DFT results

β-silicon nitride by Boltzmann equation in the hybrid HSE06 -> ratio of coherences' conductivity κ_C to total lattice thermal conductivity at 300 K (Boltzmann equation, HSE06) 0.10 %, κ_L anisotropy (max/min) at 300 K from the HSE06 phonon BTE 2.36, smallest principal value of the HSE06 BTE lattice thermal conductivity tensor at 300 K 137.84 W/mK, average frequency-normalised phonon broadening at 300 K at the HSE06 level 0.2 %, average lattice thermal conductivity at 300 K (HSE06) 200.27 W/mK [lab value: thermal conductivity 0.3 W/(cm K), or 30 W/(m K) (β, ceramic, 298 K, hot-pressed)]
Mg2SiO4 (magnesium orthosilicate) (#164) by Boltzmann equation in the hybrid HSE06 -> ratio of coherences' conductivity κ_C to total lattice thermal conductivity at 300 K (Boltzmann equation, HSE06) 6.00 %, κ_L anisotropy (max/min) at 300 K from the HSE06 phonon BTE 2.52, smallest principal value of the HSE06 BTE lattice thermal conductivity tensor at 300 K 5.09 W/mK, average frequency-normalised phonon broadening at 300 K at the HSE06 level 1.6 %, average lattice thermal conductivity at 300 K (HSE06) 7.67 W/mK [lab value: Mg2SiO4 (forsterite, Pnma): thermal conductivity 0.034 W/(cm K) (ceramic)]
S1 Sc2 Si1 (#63) by Boltzmann equation in the hybrid HSE06 -> ratio of coherences' conductivity κ_C to total lattice thermal conductivity at 300 K (Boltzmann equation, HSE06) 1.04 %, average phonon linewidth-to-frequency ratio at 300 K from the Boltzmann transport equation with HSE06 0.60 %
Cu2MgSiSe2S2 (C2) by Boltzmann equation in the hybrid HSE06 -> ratio of coherences' conductivity κ_C to total lattice thermal conductivity at 300 K (Boltzmann equation, HSE06) 2.69 %, lattice thermal conductivity anisotropy κ_max/κ_min at 300 K (HSE06) 1.15, smallest principal value of the lattice thermal conductivity tensor at 300 K (HSE06) 3.90 W/mK, average frequency-normalised phonon broadening at 300 K at the HSE06 level 3.0 %, direction-averaged lattice thermal conductivity κ_lat at 300 K from the HSE06 phonon BTE 4.18 W/mK